{"compound": "Li2Mn3TeO8", "space_group": "C2/c", "method": "r2SCAN+U", "conventional cell volume [Å³]": 635.0, "number of formula units Z": 4, "volume per atom [Å³]": 11.34}
{"compound": "ZrRhBi", "space_group": "P6_3mc", "method": "DFT-r2SCAN", "conventional cell volume (Z = 16) [Å³]": 1049, "volume per atom [Å³]": 21.85}
{"compound": "HgFeF4", "space_group": "I4/mcm", "method": "PBE+U", "conventional cell volume [Å³]": 330.2, "number of formula units Z": 4}
{"compound": "Pb2CaWO6", "space_group": "Fm-3m", "method": "PET-OMat-S (machine-learned potential)", "conventional cell volume [Å³]": 593.7, "number of atoms in the cell": 40}
{"compound": "NbVMoO8", "space_group": "P1", "method": "r2SCAN+U", "conventional cell volume [Å³]": 148.7, "number of atoms in the cell": 11, "volume per atom [Å³]": 13.52}
{"compound": "Cd2GeSiP4", "space_group": "I-4", "method": "DFT-r2SCAN", "conventional cell volume [Å³]": 349.5, "number of formula units Z": 2}
{"compound": "MgAg2GePo4", "space_group": "I-4", "method": "DFT-r2SCAN", "conventional cell volume [Å³]": 563.5, "number of formula units Z": 2}
{"compound": "C15 ScNi2", "method": "r2SCAN+rVV10", "conventional cell volume [Å³]": 318.0, "number of atoms in the cell": 24}
{"compound": "Mg3ZnSe4", "space_group": "Cmmm", "method": "vdW-DF3-opt2", "conventional cell volume [Å³]": 322.1, "number of formula units Z": 2}
{"compound": "K2ZnS2", "space_group": "Ibam", "method": "DFT-r2SCAN", "conventional cell volume [Å³]": 523.6, "number of atoms in the cell": 20, "volume per atom [Å³]": 26.18}
{"compound": "Ni4GeAs3", "space_group": "P6_3/mmc", "method": "DFT-r2SCAN", "conventional cell volume (16 atoms) [Å³]": 223.5}
{"compound": "W3MoSi2C6", "space_group": "P3m1", "method": "MS-B86bl", "conventional cell volume [Å³]": 143.5, "number of formula units Z": 1}